Computed values

At the r²SCAN+U level, GdMoO4 (gadolinium molybdenum oxide) [No. 141] (remark: has imaginary modes; without LO-TO splitting) shows a highest zone-center phonon of 888 cm-1.

According to EV93, Y2Se3 (yttrium selenide) [No. 12] (remark: doubtful) has an electron effective mass of 0.44 m_e.

According to r²SCAN, against HSE06's band edges, V_{O} in Ca2Ge7O16 [No. 117] has a O vacancy's donor level below the conduction-band bottom of 2.27 eV and a defect's deepest level, from the nearer band edge of 2.27 eV.

At the DFT-r2SCAN level, PtCuSbO6 [No. 163] shows a log moment slope with log volume of 0.05 and a hydrostatic bulk modulus of 145 GPa.

At the RPBE level, Pt4SeS3 [No. 115] (remark: +2.74 eV on another face) shows an adsorption energy of O less that of CO by RPBE of 3.22 eV.

At the r²SCAN with HSE06 band edges level, Sm_{Sr} in SrSiN2 [No. 14] (remark: 4f levels left out) shows a transition level above valence band (+1/0) of 3.10 eV, a transition level below conduction band (+1/0) of 0.97 eV, a transition level above valence band (0/-1) of 3.95 eV and a transition level below conduction band (0/-1) of 0.13 eV.

According to DFT-r2SCAN, the Ca-Mg-Pt-Ga compound CaMgPtGa [No. 38] has a reflectance (450 nm) of 51 %, a reflectance (550 nm) of 49 %, a reflectance (633 nm) of 58 % and a reflectance (650 nm) of 59 %.

According to r²SCAN+U+rVV10, RbKMnCl6 (rubidium potassium manganese chloride) [No. 149] has a magnetic moment of 0.33 μB/atom.

According to r²SCAN+rVV10 shifted to the HSE06 gap, N3H13S2O8 [No. 5] has a refractive index at long wavelengths of 1.54, an electronic permittivity of 2.36, a refractive index at 589 nm of 1.54, a birefringence at long wavelengths of 0.016, a birefringence at 589 nm of 0.016 and a Abbe number of 86. Experimentally, N3H13S2O8 (letovicite, C2/c) has a refractive index of 1.526 (single crystal, at 589 nm, single listed index).

According to r²SCAN + spin-orbit coupling, CB electrons in KN3H8 [No. 20] has a Seebeck coefficient at 900 K (doping 1e+18 per cm³) of -542 μV/K, a Seebeck coefficient at 900 K (doping 1e+19 per cm³) of -345 μV/K and a Seebeck coefficient at 900 K (doping 1e+20 per cm³) of -162 μV/K.

According to DFT-r2SCAN, C6H18Cr2N12 [No. 148] (-0.8% strain applied along the [1-100] axis) has a calculated band gap of 2.90 eV.

According to DFT-HSE06, InAl2GaP2Sb2 [Pm] has a volume of 25.8 Å³/atom.